rhombohedral ScSiSe₃ (space group R3̄), Sb_Se center by r²SCAN+rVV10 with HSE06 band edges (remark: further charges may be stable) -> emission linewidth at 300 K for hole capture by the -1 charge state 0.29 eV
scheelite-type zirconium silicate, Mn_Zr center by r²SCAN with HSE06 band edges -> spectral width of the emission at T = 300 K (e⁻ capture, initial q = -1) 0.76 eV
chalcopyrite BeSiAs₂ (space group I4̄2d), V_Si center by r²SCAN with HSE06 band edges (remark: further charges may be stable) -> emission linewidth at 300 K for hole capture by the -2 charge state 0.21 eV
sulvanite-type Cu3TaS4, substitutional terbium impurity at the copper site by r²SCAN with HSE06 band edges -> spectral width of the emission at T = 300 K (e⁻ capture, initial q = +2) 0.23 eV
trigonal calcium magnesium nitride (CaMg₂N₂) (space group P3̄m1), Co_Mg center by r²SCAN with HSE06 band edges -> spectral width of the emission at T = 300 K (e⁻ capture, initial q = +1) 0.61 eV
monoclinic SrMgP₃O₂N₅ (space group P2₁/c), Li_Mg center by r²SCAN with HSE06 band edges (remark: further charges may be stable) -> spectral width of the emission at T = 300 K (e⁻ capture, initial q = 0) 0.68 eV
rhombohedral Ba₃W₂O₉ (space group R3̄c), V_O center, Wyckoff 18e, x = 0.85, y = 0, z = 0.25 by r²SCAN with HSE06 band edges (remark: further charges may be stable) -> emission linewidth at 300 K for hole capture by the +1 charge state 0.73 eV
orthorhombic beryllium silicon nitride (space group Pna2₁), Be_Si center by r²SCAN with HSE06 band edges -> spectral width of the emission at T = 300 K (e⁻ capture, initial q = -1) 0.75 eV
o-hafnium oxide (space group Pca2₁), W_Hf center by HSE (remark: further charges may be stable) -> emission linewidth at 300 K for hole capture by the 0 charge state 0.66 eV
monoclinic Rb₂SrThS₄ (space group P2/m), Sr_Rb center, Wyckoff 1e, x = 0.5, y = 0.5, z = 0 by r²SCAN+rVV10 with HSE06 band edges (remark: further charges may be stable) -> emission linewidth at 300 K for hole capture by the 0 charge state 0.37 eV
orthorhombic Li₂Mg₂(SO₄)₃ (space group Pbcn), Zn_Li center by r²SCAN with HSE06 band edges (remark: further charges may be stable) -> emission linewidth at 300 K for hole capture by the -1 charge state 0.79 eV
orthorhombic tungsten dichloride dioxide (WO₂Cl₂) (space group Pmc2₁), Hᵢ center by r²SCAN+rVV10 with HSE06 band edges (remark: further charges may be stable) -> emission linewidth at 300 K for hole capture by the 0 charge state 0.42 eV
As2Se3 (space group P-1), Br on Se's site, site 2i at 0.32 0.78 0.89 by r²SCAN+rVV10 with HSE06 band edges -> spectral width of the emission at T = 300 K (e⁻ capture, initial q = +1) 0.40 eV
wurtzite AlN (space group P63mc), Sc on Al's site by DD-RSH-CAM -> spectral width of the emission at T = 300 K (e⁻ capture, initial q = +1) 0.63 eV
monoclinic Ba₂Bi₂O₅ (space group P2₁/c), Ni_Bi center by HSE -> spectral width of the emission at T = 300 K (e⁻ capture, initial q = 0) 0.70 eV
tetragonal MgZnSe₂ (space group P4̄m2), Fe_Mg center by r²SCAN+rVV10 with HSE06 band edges -> spectral width of the emission at T = 300 K (e⁻ capture, initial q = +1) 0.29 eV
orthorhombic GeAsSe (space group Pnna), N_Se center by HSE -> spectral width of the emission at T = 300 K (e⁻ capture, initial q = 0) 0.35 eV
MgZn2(AsO4)2 (space group P21/c), Li on Zn's site by r²SCAN with HSE06 band edges (remark: further charges may be stable) -> spectral width of the emission at T = 300 K (e⁻ capture, initial q = 0) 0.73 eV
alpha-neodymium metaborate, Be_B center, Wyckoff 4e, x = 0, y = 0.78, z = 0.25 by r²SCAN with HSE06 band edges (remark: further charges may be stable) -> spectral width of the emission at T = 300 K (e⁻ capture, initial q = 0) 0.84 eV
trigonal SnB₂O₃F₂ (space group P31m), F_O center by r²SCAN+rVV10 with HSE06 band edges (remark: further charges may be stable) -> emission linewidth at 300 K for hole capture by the 0 charge state 0.70 eV
IrSbS (space group Pbca), Ir vacancy by r²SCAN with HSE06 band edges -> spectral width of the emission at T = 300 K (e⁻ capture, initial q = 0) 0.22 eV
zircon-type hafnium silicate, V_Hf center by r²SCAN with HSE06 band edges -> spectral width of the emission at T = 300 K (e⁻ capture, initial q = -3) 0.83 eV
NaY(PO4)F (space group C2/m), N on O's site, site 8j at 0.19 0.32 0.65 by r²SCAN with HSE06 band edges -> spectral width of the emission at T = 300 K (e⁻ capture, initial q = 0) 0.84 eV
InVO4 (space group Cmcm), Ni on In's site by r²SCAN with HSE06 band edges -> spectral width of the emission at T = 300 K (e⁻ capture, initial q = 0) 0.68 eV